Simulation summary

r2SCAN predicts that Ta₄As₅P₃ in P1 has a linear CTE α_avg (300 K) of 6.156 ppm/K, a Gruneisen gamma at room temperature of 1.297, an isobaric heat capacity at room temperature of 274.2 J/(mol K) and an entropy S at T = 298.15 K of 329.4 J/(mol K).
PET-OMAD-S (machine-learned potential) predicts that yttrium titanium boride (Y₃TiB₈) in P6/mmm has a linear CTE α_avg (300 K) of 5.631 ppm/K, a Gruneisen gamma at room temperature of 1.137, an isobaric heat capacity at room temperature of 206.2 J/(mol K) and an entropy S at T = 298.15 K of 162.5 J/(mol K).
PBEsol predicts that Al6As5N in P31m has a linear CTE α_avg (300 K) of 3.752 ppm/K, a Gruneisen gamma at room temperature of 0.543, an isobaric heat capacity at room temperature of 255.6 J/(mol K) and an entropy S at T = 298.15 K of 303.2 J/(mol K).
PET-OMAD-S (machine-learned potential) gives rhombohedral BiAlO3 in R3c a linear CTE α_avg (300 K) of 5.860 ppm/K, a Gruneisen gamma at room temperature of 0.809, an isobaric heat capacity at room temperature of 97.00 J/(mol K) and an entropy S at T = 298.15 K of 102.25 J/(mol K).